PbTaSi$_{2}$C$_{2}$Ge$_{2}$ in P2, monoclinic by PBE → unit cell volume 148.4 Å³, number of formula units Z 1, volume per atom 18.55 Å³
barium tin telluride Ba$_{3}$Sn$_{2}$Te$_{7}$ in I4/mmm, tetragonal by MACE-MPA-0 (machine-learned potential) → conventional cell volume (24 atoms) 924.3 Å³, volume per atom 38.51 Å³
LuNiSn in Pnma by r2SCAN → conventional cell volume 230.3 Å³, number of atoms in the cell 12
cubic tin telluride by PBE → unit-cell volume (8 atoms) 263.0 Å³
HfTiN2 in P4/mmm by rev-vdW-DF2 → unit cell volume 42.51 Å³, number of formula units Z 1
YAsP$_{4}$ in P2$_{1}$/m, monoclinic by r2SCAN+rVV10 → unit cell volume 250.1 Å³, number of formula units Z 2
Mn$_{3}$Ni$_{5}$ intermetallic in Cmmm, orthorhombic by r2SCAN → volume of the unit cell 183.8 Å³, number of formula units Z 2, volume per atom 11.49 Å³
quartz-type gallium arsenate by r2SCAN+rVV10 → unit cell volume (Z = 3) 239.6 Å³, volume per atom 13.31 Å³
Ta5Si3B in P63/mcm by r2SCAN → conventional cell volume 261.5 Å³, number of formula units Z 2, volume per atom 14.53 Å³
rhenium silicide Re$_{2}$Si in P$\bar{6}$2m, hexagonal by r2SCAN → cell volume V 127.0 Å³, number of formula units Z 3
strontium indium selenide SrIn$_{2}$Se$_{4}$ in Cccm, orthorhombic by CHGNet 0.3.0 (machine-learned potential) → unit cell volume (28 atoms) 862.0 Å³
A15 Mo$_{3}$Pt by r2SCAN → cell volume V 123.8 Å³, number of formula units Z 2
Mg6S5 in C2/m by PBEsol → conventional cell volume (22 atoms) 403.0 Å³, volume per atom 18.32 Å³
potassium cesium iodide KCs$_{3}$I$_{4}$ in Cmmm, orthorhombic by SevenNet-0 (machine-learned potential) → unit cell volume 903.5 Å³, number of formula units Z 2, volume per atom 56.47 Å³
dizirconium silicide (Zr$_{2}$Si) in P$\bar{6}$2m, hexagonal by LDA → unit-cell volume (9 atoms) 169.6 Å³, volume per atom 18.84 Å³
KLaMgTeO$_{6}$ in I$\bar{4}$, tetragonal by HSEsol → volume of the conventional unit cell (20 atoms) 241.8 Å³, volume per atom 12.09 Å³
NaLiMgZrSe$_{4}$ in P2/m, monoclinic by CHGNet 0.3.0 (machine-learned potential) → unit cell volume (Z = 1) 180.8 Å³
strontium titanium oxide Sr$_{3}$TiO$_{5}$ in I4/mcm, tetragonal by PBEsol → unit cell volume (Z = 4) 535.9 Å³
Sc$_{2}$IrAl$_{3}$ intermetallic in R$\bar{3}$m, rhombohedral by r2SCAN → unit cell volume (hexagonal axes) 306.4 Å³, number of formula units Z 3, volume per atom 17.02 Å³
CoNi intermetallic in C2/m, monoclinic by MEAM (force field) → unit cell volume 88.17 Å³, number of atoms in the cell 8
scandium indium nitride Sc$_{4}$InN$_{5}$ in Immm, orthorhombic by PBE → conventional cell volume (20 atoms) 236.9 Å³
Li$_{3}$IBr$_{2}$ in Cc, monoclinic by r2SCAN+rVV10 → volume of the conventional unit cell (24 atoms) 643.7 Å³, volume per atom 26.82 Å³
AgGaP2Se6 in P-31c by rev-vdW-DF2 → cell volume V 471.4 Å³, number of formula units Z 2
PdAgSn$_{4}$ intermetallic in P4/mmm, tetragonal by PET-MAD-S 1.6 (machine-learned potential) → conventional cell volume 145.9 Å³, number of formula units Z 1
AlB$_{2}$P$_{3}$ in P3m1, trigonal by SevenNet-0 (machine-learned potential) → cell volume V (Z = 1) 85.94 Å³, volume per atom 14.32 Å³
CsRbH$_{2}$Se$_{2}$ in P1, triclinic by MACE-MPA-0 (machine-learned potential) (remark: doubtful: it relaxed to a cell whose proportions differ from the given one's by over 8%) → volume of the unit cell 188.5 Å³, number of formula units Z 1
Sc3Fe3GaGe2 in P-62m by r2SCAN → conventional cell volume 148.1 Å³, number of atoms in the cell 9
cerium thorium oxide CeThO$_{4}$ in P$\bar{3}$m1, trigonal by r2SCAN+rVV10 → cell volume V (30 atoms) 417.6 Å³
bcc rubidium by PBEsol, at 300 K with vibrations, on the crystal relaxed again in that → unit cell volume (2 atoms) 184.2 Å³, volume per atom 92.11 Å³
MgCu$_{2}$SnTeSe$_{3}$ in Cm, monoclinic by MACE-MPA-0 (machine-learned potential) → conventional cell volume 417.8 Å³, number of atoms in the cell 16, volume per atom 26.11 Å³
zincblende cadmium telluride in F$\bar{4}$3m, cubic by HSE06+D3 → unit cell volume 267.6 Å³, number of formula units Z 4
PtAu intermetallic in P4/nmm, tetragonal by PBEsol → volume of the conventional unit cell 63.92 Å³, number of formula units Z 2, volume per atom 15.98 Å³